{"compound": "2D heterostructure SnS₂/GeH", "method": "r²SCAN+rVV10 with HSE06 band edges", "remark": "unreliable, as it has next to no gap; this method failed a lab check: barrier for holes", "hole barrier from the lower sheet into the upper [eV]": 2.281}
{"compound": "PdS2 on InSe", "method": "r²SCAN+rVV10 with HSE06 band edges", "remark": "this method failed a lab check: barrier for holes", "hole barrier from the lower sheet into the upper [eV]": -0.267}
{"compound": "HfSeS on MoS2", "method": "r²SCAN+rVV10 with HSE06 band edges", "remark": "this method failed a lab check: barrier for holes", "hole barrier from the lower sheet into the upper [eV]": -0.115}
{"compound": "2D heterostructure InOCl/WSe₂", "method": "r²SCAN+rVV10 with HSE06 band edges", "remark": "this method failed a lab check: barrier for holes", "hole barrier from the lower sheet into the upper [eV]": 3.44}
{"compound": "GeH on Mo0.75W0.25Te2", "method": "r²SCAN+rVV10 with HSE06 band edges", "remark": "this method failed a lab check: barrier for holes", "hole barrier from the lower sheet into the upper [eV]": 0.123}
{"compound": "2D heterostructure CdI₂/PtSe₂", "method": "r²SCAN+rVV10 with HSE06 band edges", "remark": "this method failed a lab check: barrier for holes", "hole barrier from the lower sheet into the upper [eV]": 0.860}
{"compound": "2D heterostructure MoₓW₁₋ₓTe₂ (x = 0.5)/WSe₂", "method": "r²SCAN+rVV10 with HSE06 band edges", "remark": "this method failed a lab check: barrier for holes", "hole barrier from the lower sheet into the upper [eV]": -0.284}
{"compound": "2D heterostructure MgBr₂/PtSSe", "method": "r²SCAN+rVV10 with HSE06 band edges", "remark": "this method failed a lab check: barrier for holes", "hole barrier from the lower sheet into the upper [eV]": 2.08}
{"compound": "2D heterostructure phosphorene/antimonene", "method": "r²SCAN+rVV10 with HSE06 band edges", "remark": "this method failed a lab check: barrier for holes", "hole barrier from the lower sheet into the upper [eV]": 0.394}
{"compound": "WSe2 on BiOBr", "method": "r²SCAN+rVV10 with HSE06 band edges", "remark": "this method failed a lab check: barrier for holes", "hole barrier from the lower sheet into the upper [eV]": -2.70}
{"compound": "2D heterostructure SrFI/MoSi₂N₄", "method": "r²SCAN+rVV10 with HSE06 band edges", "remark": "this method failed a lab check: barrier for holes", "hole barrier from the lower sheet into the upper [eV]": 1.23}
{"compound": "2D heterostructure PtSTe/ZrS₂", "method": "r²SCAN+rVV10 with HSE06 band edges", "remark": "unreliable, as it has next to no gap; this method failed a lab check: barrier for holes", "hole barrier from the lower sheet into the upper [eV]": -1.725}